Simulation summary

Rb4SnGeTe6 (P1) was studied in r2SCAN+rVV10, where its mean Bader charge (Rb) equals 0.80 e, its mean Bader charge (Sn) equals 0.79 e, its mean Bader charge (Ge) equals 0.47 e and its mean Bader charge (Te) equals -0.74 e. Within DFT-r2SCAN, Ti2Te2S (P2_1/m) is found to have a mean Bader charge (Ti) of 1.50 e, a mean Bader charge (Te) of -0.87 e and a mean Bader charge (S) of -1.26 e. Within DFT-r2SCAN, TlZnDy (P6_3/mmc) is found to have a mean Bader charge (Dy) of 1.49 e, a mean Bader charge (Zn) of -0.27 e and a mean Bader charge (Tl) of -1.22 e. Zr2RhGa (P21/m) was studied in DFT-r2SCAN, where its mean Bader charge (Zr) equals 1.51 e, its mean Bader charge (Rh) equals -1.94 e and its mean Bader charge (Ga) equals -1.08 e. Within DFT-r2SCAN, ScLaSe2 (R3m) is found to have a mean Bader charge (La) of 1.26 e, a mean Bader charge (Sc) of 1.64 e and a mean Bader charge (Se) of -1.45 e. Within DFT-r2SCAN, Cu4RbS3 (P4/mmm) is found to have a mean Bader charge (Rb) of 0.81 e, a mean Bader charge (Cu) of 0.52 e and a mean Bader charge (S) of -0.96 e. Within r2SCAN+rVV10, defect chalcopyrite cadmium indium selenide is found to have a mean Bader charge (Cd) of 0.78 e, a mean Bader charge (In) of 1.12 e and a mean Bader charge (Se) of -0.76 e. Ba2Mg5Zn5 (Pmmm) was studied in DFT-r2SCAN, where its mean Bader charge (Ba) equals 1.07 e, its mean Bader charge (Mg) equals 1.05 e and its mean Bader charge (Zn) equals -1.48 e. Within r2SCAN+rVV10, C8H10FNO4 (C2) is found to have a mean Bader charge (C) of 0.52 e, a mean Bader charge (H) of 0.27 e, a mean Bader charge (O) of -1.26 e, a mean Bader charge (N) of -1.17 e and a mean Bader charge (F) of -0.69 e. In2Ni9Nb (P4/mmm) was studied in DFT-r2SCAN, where its mean Bader charge (Nb) equals 1.28 e, its mean Bader charge (Ni) equals -0.26 e and its mean Bader charge (In) equals 0.54 e. Within DFT-r2SCAN, NaCl-type ytterbium phosphide is found to have a mean Bader charge (Yb) of 1.64 e and a mean Bader charge (P) of -1.64 e. AcInO3 (Pnma) was studied in DFT-r2SCAN, where its mean Bader charge (In) equals 1.93 e, its mean Bader charge (Ac) equals 2.28 e and its mean Bader charge (O) equals -1.40 e. Within r2SCAN+rVV10, NpI3Cl (Cmcm) is found to have a mean Bader charge (Np) of 1.98 e, a mean Bader charge (I) of -0.47 e and a mean Bader charge (Cl) of -0.57 e. SnRhNb half-Heusler was studied in DFT-r2SCAN, where its mean Bader charge (Nb) equals 1.30 e, its mean Bader charge (Rh) equals -1.41 e and its mean Bader charge (Sn) equals 0.11 e. Al3Pd2La5 (Cmcm) was studied in DFT-r2SCAN, where its mean Bader charge (La) equals 1.02 e, its mean Bader charge (Pd) equals -2.01 e and its mean Bader charge (Al) equals -0.36 e. Ag6F5 (C2/m) was studied in DFT-r2SCAN, where its mean Bader charge (Ag) equals 0.61 e and its mean Bader charge (F) equals -0.74 e. InMnMgS4 (Imma) was studied in DFT-r2SCAN, where its mean Bader charge (Mg) equals 1.68 e, its mean Bader charge (Mn) equals 1.38 e, its mean Bader charge (In) equals 1.47 e and its mean Bader charge (S) equals -1.13 e. Ni12MoGe3 (P4/mmm) was studied in DFT-r2SCAN, where its mean Bader charge (Mo) equals 0.78 e, its mean Bader charge (Ni) equals -0.11 e and its mean Bader charge (Ge) equals 0.18 e. Within r2SCAN+rVV10, C4H7AsO2S2 (Fdd2) is found to have a mean Bader charge (C) of 0.21 e, a mean Bader charge (H) of 0.14 e, a mean Bader charge (As) of 1.18 e, a mean Bader charge (O) of -1.16 e and a mean Bader charge (S) of -0.34 e. Within DFT-r2SCAN, PtMgO3 (Cmcm) is found to have a mean Bader charge (Mg) of 1.78 e, a mean Bader charge (Pt) of 1.55 e and a mean Bader charge (O) of -1.11 e. C16H14O6 (Pba2) was studied in r2SCAN+rVV10, where its mean Bader charge (C) equals 0.32 e, its mean Bader charge (H) equals 0.14 e and its mean Bader charge (O) equals -1.20 e. Within r2SCAN+U, Mn4Bi3LaO12 (Pm) is found to have a mean Bader charge (La) of 2.16 e, a mean Bader charge (Bi) of 1.97 e, a mean Bader charge (Mn) of 1.81 e and a mean Bader charge (O) of -1.27 e. Within r2SCAN+U, iron(III) fluoride (Fd-3m) is found to have a mean Bader charge (Fe) of 2.18 e and a mean Bader charge (F) of -0.73 e. C20H28CuNa2O26 (C2/m) was studied in r2SCAN+rVV10, where its mean Bader charge (Na) equals 0.90 e, its mean Bader charge (Cu) equals 1.35 e, its mean Bader charge (H) equals 0.57 e, its mean Bader charge (C) equals 0.68 e and its mean Bader charge (O) equals -1.26 e.